Task: estimate the LDA result for BaAlGeF in P4/nmm.
Answer: unit cell volume (Z = 2) 167.5 Å³ and volume per atom 20.93 Å³

Q: What does r2SCAN give for Li5Mg2N3 in R-3m?
A: The unit cell volume (hexagonal axes) is 312.0 Å³, the number of atoms in the cell is 30 and the volume per atom is 10.40 Å³.

Q: What does PBE give for TiNbC₂ in R3̄m?
A: The unit cell volume (hexagonal axes, Z = 3) is 128.6 Å³.

Task: estimate the MS-PBEl result for MgNi₂In in P4/mmm.
Answer: unit cell volume 57.88 Å³, number of atoms in the cell 4 and volume per atom 14.47 Å³